Calculated properties

formula & symmetry & system & method & remark & result & lab value \\
\hline
MgZr3NiIr2Al2 & Amm2 & 193Ir Mössbauer spectrum & r2SCAN & - & isomer shift (IS) at the Ir site relative to Ir metal 2.08 mm/s & - \\
NaCl-type silver monofluoride & - & - & r2SCAN+D3 & - & zone-center transverse-optic mode frequency ω_TO 202 cm^-1 & zone-centre TO phonon 5.1 THz (NaCl structure) \\
fcc Co (100)/trigonal Cs2PtC2 (11-20) junction & - & - & r2SCAN+rVV10 & this method failed a lab check: work of separation & W_sep 1.04 J m-2 & - \\
AgAl3As2Te2 & P-4m2 & Mg on Al's site, site 2f at 0.5 0.5 0.28, in the growth that favours it most & r2SCAN+rVV10 with HSE06 band edges & further charges may be stable & energy of formation for net charge -1 with the electron chemical potential at the VBM 0.96 eV & - \\